First-principles data

CdZnTe2 in P3m1, Al on Zn's site by r²SCAN+rVV10 with HSE06 band edges → (+1/0) thermodynamic transition level below the conduction band edge 0.02 eV
NiPt₂Rh in No. 65 by DFT (r2SCAN) → imaginary dielectric function ε2 (interband only) at 3 eV 11, imaginary dielectric function ε2 (interband only) at 5 eV 5.0
MgRh₂Zr in No. 225 by DFT (r2SCAN) → CIELAB lightness 72, a* -9, color parameter b* -1, chroma in the CIE L*a*b* colour space 9
Ce₂MnO₂Te₂ in No. 12 by DFT (r2SCAN) → effective mass of holes at 24° to the ab-plane normal 14 m0
Li6BiSb in R-3m by DFT (r2SCAN) → Bi 6s orbital occupancy per atom 1.7, occupied Bi 6s band center relative to the valence band maximum -10.49 eV, Bi 6p orbital occupancy per atom 4.8, occupied Bi 6p band center relative to the valence band maximum -1.96 eV, Sb 5s orbital occupancy per atom 1.6, occupied Sb 5s band center relative to the valence band maximum -8.98 eV
AgF₆P in No. 148 by DFT (r2SCAN) → atomic volume 12.8 Å3/atom
C11H17NO5 in P21 by DFT (r2SCAN) → electronic band gap at the r2SCAN level without SOC 3.73 eV
CuGaTeS in Cc, at 300 K by DFT (r2SCAN) → median heat-carrier MFP 150 nm, median vg (heat carriers) 2.3 km/s, median τ of heat-carrying phonons 64 ps
Ag₂Cl₆NaY in No. 148 by hybrid DFT (HSE06) → calculated VBM–CBM gap 4.77 eV
Ga₃RuSr in No. 107 by DFT-PBEsol → ρ(300 K) 35.9 μΩ cm
In₃MgSc₅ in No. 193 by DFT (r2SCAN) → calculated VBM–CBM gap 0.00 eV
In₃Sr₃Zn₂ in No. 63 by DFT (r2SCAN) → Drude plasma frequency 3.02 eV, r.m.s. Fermi speed 3.80 ×10⁵ m/s, electrical resistivity times electron MFP 22.9 ×10⁻¹⁶ Ω m², minimum unscreened plasma frequency 2.23 eV, ωp,max 3.94 eV, ρλ along the most favorable axis 13.4 ×10⁻¹⁶ Ω m²
Ba₃P₂O₈(0001) covered by CaF₂(111) by r²SCAN+rVV10 with HSE06 band edges → valence band offset (CaF₂ relative to Ba₃P₂O₈) -4.29 eV, conduction band offset (CaF₂ relative to Ba₃P₂O₈) -1.85 eV
F₆MgO₂V₂ in No. 1 by r²SCAN+U → mean Mg on-site force constant 195 N/m, mean V on-site force constant 521 N/m, mean O on-site force constant 268 N/m, mean F on-site force constant 136 N/m
InAl2P3 in Cc, holes by r²SCAN + spin-orbit coupling → Seebeck coefficient S at T = 900 K and doping concentration 1e+18 cm⁻³ 727 μV K⁻¹, Seebeck coefficient S at T = 900 K and doping concentration 1e+19 cm⁻³ 528 μV K⁻¹, Seebeck coefficient S at T = 900 K and doping concentration 1e+20 cm⁻³ 332 μV K⁻¹, Seebeck coefficient S at T = 900 K and doping concentration 1e+21 cm⁻³ 147 μV K⁻¹
Sb/InAlP₂(001) by r²SCAN with HSE06 band edges (remark: this method failed a lab check: a barrier's change between two contacts on one III–V crystal; this method failed a lab check: a barrier's change between two nitrides or other such compounds on Si or Ge) → φBn 1.13 eV, φBp 1.10 eV
Li₄OS₅Sn₂ in No. 8 by hybrid DFT (HSE06) → CBM effective mass 0.36 m0
AuLi₈ in No. 139 by DFT (r2SCAN) → net magnetic moment μ 0.00 μB per atom
O₆Sr₃W in No. 148, Li atom occupying a Sr lattice site (LiSr), in the growth that favours it most by r²SCAN with HSE06 band edges → defect formation energy with EF halfway between the VBM and CBM 0.88 eV
Cu₆InZn₆ in No. 71 by DFT (r2SCAN) → resistivity × MFP, worst axis 18.5 ×10⁻¹⁶ Ω m²
MoP2O7 in P21/c by r²SCAN+U → largest spin magnetic moment in an atom-centered sphere 1.12 μB, min E(other magnetic orders) − min E(altermagnetic orders) -2.8 meV per magnetic atom
CoNi4 in I4/m by DFT-PBEsol → D(E) averaged from about 0.2 eV below to about 0.2 eV above EF 1.319 states/eV per atom, degree of spin polarisation around EF -74.78 %, maximum atom-resolved spin moment 1.708 μB
B₄Eu₂Rh₅ in No. 69 by DFT (r2SCAN) → R at λ = 450 nm 44 %, R at λ = 550 nm 52 %, R at λ = 633 nm 56 %, R at λ = 650 nm 56 %
Ca6S5 in C2/m by r²SCAN+rVV10 → root-mean-square displacement of Ca along one axis at 0 K 0.051 Å, root-mean-square displacement of S along one axis at 0 K 0.052 Å
AsLaPd(10-12) surface in No. 194, top layer PdAs, then 2 La by DFT (r2SCAN) → scalar surface stress ½ Tr f (positive if tensile) 0.8 N/m
BrF₂K in No. 166 by hybrid DFT (HSE06) → calculated lowest direct bandgap 4.40 eV, bandgap calculated with spin–orbit coupling (SOC) 4.16 eV, calculated lowest direct bandgap including spin-orbit interaction 4.24 eV
CrF₆K₂ in No. 186 by r²SCAN+U → average atomic basin volume of potassium from Bader analysis 18.4 Å³, average atomic basin volume of chromium from Bader analysis 6.3 Å³, average atomic basin volume of fluorine from Bader analysis 14.5 Å³
ZrMn5Ga7 in Imm2 by DFT (r2SCAN) → nearest-neighbour Mn–Ga distance 2.50 Å, nearest-neighbour Zr–Ga distance 2.88 Å
Ge₃LaRh₆Sb in No. 187 by DFT (r2SCAN) → imaginary dielectric function ε2 (interband only) at 0.5 eV 24, imaginary dielectric function ε2 (interband only) at 0.75 eV 44, imaginary dielectric function ε2 (interband only) at 1 eV 24, imaginary dielectric function ε2 (interband only) at 1.25 eV 28, imaginary dielectric function ε2 (interband only) at 1.5 eV 30, imaginary dielectric function ε2 (interband only) at 2 eV 20
FeO₃Y orthoferrite(100) surface, 11.1 Å film by DFT-PBEsol → mean NN distance 1.949 Å, slab thickness between the outermost nuclei 10.20 Å, separation of the closest pair of atoms 1.818 Å
β-HgS in F-43m, electrons by r²SCAN + spin-orbit coupling (remark: The undoped crystal's own electrons and holes change the coefficient by 10 μV/K or more up to 10¹⁸ per cm³ at 300 K, up to 10¹⁹ at 600 K and up to 10¹⁹ at 900 K, and the second set's often at heavier doping and lower temperature too. Those values hang on the gap, and on giving electrons and holes the same relaxation time. r2SCAN usually makes a gap too narrow. HSE06 gives these bands a gap of 0.37 eV) → Seebeck coefficient S at T = 300 K and doping concentration 1e+18 cm⁻³ -86 μV K⁻¹, Seebeck coefficient S at T = 300 K and doping concentration 1e+19 cm⁻³ -51 μV K⁻¹
Cs₂Se₃ in No. 36 by r²SCAN+rVV10 and r²SCAN → ν of the strongest IR band 240 1/cm, maximum IR mode intensity 131 km/mol, sum of infrared (IR) band intensities 306 km/mol, highest polar longitudinal optical phonon frequency 253 1/cm